DFT results

NbNi9Sn2 (P4/mmm); r2SCAN; spectral width of the indefinite-permittivity range: 0.00 eV; average interband ε₂ between 800 and 2500 nm: 61
Ca3Ir2Sn4 (C2/m); r2SCAN; spectral width of the indefinite-permittivity range: 0.00 eV; average interband ε₂ between 800 and 2500 nm: 30
Ba4TeI4 (C2/m); r2SCAN+rVV10; spectral width of the indefinite-permittivity range: 0.07 eV; average interband ε₂ between 800 and 2500 nm: 5.7
Mg4PdZn2 (R-3m); r2SCAN; spectral width of the indefinite-permittivity range: 0.00 eV; average interband ε₂ between 800 and 2500 nm: 40